Simulation summary

Task: estimate the r²SCAN result for Mn5Os3 (Cmmm).
Answer: total spin moment 3.26 μB per formula unit